Simulation summary

CuAu-I ordered InGaAs2 (P-4m2), Ga vacancy, in the growth that favours it most by r2SCAN+rVV10 with HSE06 band edges (remark: further charges may be stable) -> defect formation energy E^f for a mid-gap Fermi level 2.12 eV
zinc-blende GaN (F-43m) by B3LYP -> cell parameter a 4.537 Å; vs measured: a = 4.52 Å (3C, 298 K)
ZrPd6Si4 (P-6m2) by HSE06 -> computed bandgap energy 0.00 eV
Eu3Bi2S4F4(101) slab (I4/mmm, No. 139), F termination above Eu and S by r2SCAN+rVV10 -> mean of the two principal surface stresses (tension positive) 0.7 N/m
Ca-Zn compound CaZn2 (Imma, No. 74) by r²SCAN -> pressure coefficient dω/dp of the highest optical phonon 6.5 cm-1/GPa, Grüneisen parameter of the highest-frequency mode 1.63, min. Grüneisen γ (modes ≥ 50 cm-1) 0.8, B 50 GPa
BaSc2Ge3O10 (P21/m) by r²SCAN -> Ge–O nearest-neighbor distance 1.73 Å, Sc–O nearest-neighbor distance 2.06 Å, Ba–O nearest-neighbor distance 2.69 Å
full-Heusler FeCo2Ga by HSE06 (remark: doubtful: the cells may be in different spin or electronic states, so their differences needn't come from the stated change) -> arithmetic mean of the Voigt and Reuss shear moduli 65.13 GPa, Hill-averaged Young's modulus 160.2 GPa, C11 141.8 GPa, C12 77.12 GPa, C44 103.8 GPa
Ag2Hg2I3 (C2/m) by r2SCAN+rVV10 -> EFG Vzz (Ag) 3.22 ×10²¹ V/m², EFG asymmetry parameter η at the Ag site 0.59
La2EuGe2S8 (Cc) by r2SCAN+rVV10 -> germanium 4s occupation number per atom 1.1, normalized first moment of the occupied Ge 4s projected density of states about the VBM -11.84 eV, germanium 4p occupation number per atom 2.1, sulfur 3p occupation number per atom 4.6, normalized first moment of the occupied S 3p projected density of states about the VBM -4.20 eV
Ca3Ag2Zn9 (Immm) by r²SCAN -> maximum ρλ over the transport axes 19.4 ×10⁻¹⁶ Ω m²
ordered HfSe1.75Te0.25 (P3m1, No. 156), neutral interstitial tellurium, 36-atom supercell by r2SCAN+D3(BJ) -> density of states within about 0.4 eV of the Fermi energy 0.135 states/eV per atom
Ti5Al2C2N (R-3m) by r²SCAN -> volume per atom 12.9 Å3/atom